Simulation summary

With PBEsol, we obtain for cubic perovskite BaMoO₃ a unit-cell volume (Z = 1) of 65.10 Å³ and a volume per atom of 13.02 Å³.
Calculations on KBrF₂ in C2/m, No. 12 with PET-MAD-S 1.6 (machine-learned potential) yield a unit-cell volume (Z = 2) of 193.1 Å³ and a volume per atom of 24.14 Å³.
Calculations on PdPtTe2 in R3m with PBE yield a cell volume (hexagonal axes) of 284.6 Å³ and a number of formula units Z of 3.
With r2SCAN+rVV10, we obtain for SnO(CO3) in Amm2 a unit cell volume of 115.6 Å³ and a number of formula units Z of 2.
Calculations on Ba₂Pt₄AgZn₃ in P4̄m2, No. 115 with r2SCAN yield a unit-cell volume (Z = 1) of 209.5 Å³.
With PET-MAD-S 1.6+D3(BJ) (machine-learned potential), we obtain for AlInGa₆N₈ in Cm, No. 8 a cell volume V (32 atoms) of 371.9 Å³.
Calculations on ThHf₂N₃ in P3̄m1, No. 164 with r2SCAN yield a unit cell volume of 79.44 Å³, a number of formula units Z of 1 and a volume per atom of 13.24 Å³.
Calculations on PdRhIn₂ in Fm3̄m, No. 225 with PBEsol yield a volume of the unit cell (Z = 4) of 266.8 Å³ and a volume per atom of 16.67 Å³.
Calculations on cotunnite-type CaH₂ with PET-MAD (a learned potential that was trained on r2SCAN), at its own relaxed structure and not DFT's yield a volume of the conventional unit cell of 141.5 Å³ and a number of atoms in the cell of 12.
Calculations on WNb in Fd3̄m, No. 227 with HSE06 yield a cell volume of 265.2 Å³, a number of formula units Z of 8 and a volume per atom of 16.58 Å³.
With PBEsol, we obtain for Hf₂NbSb in P4/mmm, No. 123 a cell volume (4 atoms) of 80.14 Å³.
Calculations on Ta5W in C2/m with revTPSS yield a unit cell volume (Z = 2) of 207.1 Å³ and a volume per atom of 17.26 Å³.
Calculations on Ba8Bi4O17 in Cm with r2SCAN yield a cell volume (Z = 2) of 1046 Å³.
Calculations on Bi₃Fe₂AlO₉ in Cmmm, No. 65 with PET-OMat-S (machine-learned potential) yield a cell volume (Z = 2) of 358.4 Å³.
Calculations on Cs2KInBrCl3 in Pm with r2SCAN yield a volume of the conventional unit cell (8 atoms) of 306.5 Å³.
Calculations on La3Au3Sb4 in I-43d with PBEsol yield a cell volume of 1021 Å³ and a number of formula units Z of 4.
Calculations on Ba₂AgAs in R3̄m, No. 166 with PET-MAD-S 1.6 (machine-learned potential) yield a unit cell volume (hexagonal axes, Z = 3) of 468.1 Å³ and a volume per atom of 39.00 Å³.
With PBEsol, we obtain for CsCl-type NiO (remark: not the ground state; doubtful: the cell isn't fully relaxed) a conventional cell volume (Z = 1) of 16.41 Å³.
With r2SCAN, we obtain for CoMo₁₁ in Immm, No. 71 a volume of the conventional unit cell (Z = 2) of 369.3 Å³.
With HSE06, we obtain for La₃RuPb in Pm3̄m, No. 221 a unit cell volume of 162.0 Å³ and a number of atoms in the cell of 5.
Calculations on In4AlAs2Sb3 in Imm2 with PBEsol yield a volume of the conventional unit cell (20 atoms) of 616.4 Å³.
With r2SCAN+rVV10, we obtain for ScWO3(OH)3 in P63 a unit cell volume of 256.1 Å³ and a number of formula units Z of 2.
Calculations on AgBi₃O₆ in P2/m, No. 10 with HSE03 yield a unit cell volume of 153.9 Å³, a number of atoms in the cell of 10 and a volume per atom of 15.39 Å³.
Calculations on K₅MnZrNbO₅F₆ in P4̄2₁m, No. 113 with r2SCAN+U+rVV10 yield a cell volume V of 575.3 Å³ and a number of formula units Z of 2.
Calculations on Cs3LiPb4 in Cmcm with r2SCAN yield a unit cell volume of 1380 Å³ and a number of atoms in the cell of 32.
Calculations on Sr2PdGa3 in P-6m2 with LDA yield a unit cell volume of 141.3 Å³ and a number of formula units Z of 1.
With HISS, we obtain for MgZnTe₂ in I4̄2d, No. 122 a volume of the unit cell (16 atoms) of 495.5 Å³ and a volume per atom of 30.97 Å³.
With r2SCAN, we obtain for K₂Cu₄Am₄S₉ in C2/m, No. 12 a volume of the unit cell (Z = 2) of 840.6 Å³.
Calculations on Cd4ZnHgS4Se2 in Cm with Stillinger-Weber (force field) yield a unit-cell volume of 599.0 Å³ and a number of formula units Z of 2.
With r2SCAN, we obtain for YCoC in P4/mmm, No. 123 a unit cell volume (6 atoms) of 92.04 Å³.
With r2SCAN+rVV10, we obtain for Mg2OsRuO8 in P2 a cell volume (12 atoms) of 128.1 Å³.
Calculations on Ag4TeSeS6 in P1 with PET-OMat-S (machine-learned potential) yield a unit cell volume of 288.9 Å³ and a number of atoms in the cell of 12.